Calculated properties

compound & space group & method & result \\
\hline
Ti$_2$AlB$_2$ & P4/mbm & r²SCAN & absolute value of the nuclear quadrupole coupling constant of aluminum 0.823 MHz; position of the highest-frequency peak in the aluminum NQR spectrum 0.247 MHz; B-site V$_{zz}$ 0.41 ×10²¹ V/m²; quadrupole asymmetry parameter for boron 0.68; absolute value of the nuclear quadrupole coupling constant of boron 0.402 MHz; position of the highest-frequency peak in the boron NQR spectrum 0.216 MHz \\
Mg$_2$Ti$_3$N$_5$ & R-3m & r²SCAN & ΔH$_f$ -1.65 eV/atom \\